Computed values

Task: estimate the r2SCAN result for V2Fe3Si (P63/mmc).
Answer: electric field gradient (EFG) V_zz at silicon nuclei -3.55 ×10²¹ V/m² and electric field gradient asymmetry η at the silicon nucleus 0.00

Task: estimate the r²SCAN+rVV10 result for SrMgSb2 (I4/mmm).
Answer: electric field gradient (EFG) V_zz at strontium nuclei 0.68 ×10²¹ V/m², electric field gradient asymmetry η at the strontium nucleus 0.00, size of the Sr NMR quadrupolar coupling C_Q 5.02 MHz, position of the highest-frequency peak in the strontium NQR spectrum 0.837 MHz and electric field gradient (EFG) V_zz at magnesium nuclei 0.03 ×10²¹ V/m²